Calculated properties

formula  space group  method  remark  total magnetic moment [μB/formula unit]
YFe4B4  P42/nmc  r²SCAN  the magnetic order is undecided  0.33
CoC2N2S2  P-1  r2SCAN+rVV10  -  0.00
Sr11(CN2)2N6  P42/mnm  HSE  -  0.00
Li3CrGe2  C2/c  GGA-PBE  -  0.00
AuRhO2  R-3m  r²SCAN  -  0.00
C11b HfPd2  -  r²SCAN  -  0.00
NiRh12Ir3  P4/mmm  r²SCAN  -  1.98
CdBe4Te5  P-4m2  r2SCAN+rVV10  -  0.00
Y3ZrN4  R-3m  r²SCAN  -  0.00
Y3N  P3m1  r²SCAN  the magnetic order is undecided  0.00
β-MgH2  Pa-3  HSEsol  -  0.00
pyrite-type MgTe2  -  r²SCAN  -  0.00
Rh3Pb4Sn3  Im-3m  r²SCAN  -  0.00
Mn2IrSi2  Pnnm  GGA-PBE  another spin order may be lower  5.29
CaLa2O4  Fd-3m  r²SCAN  -  0.00
Ba3LaBi2  Immm  GGA-PBE  -  0.00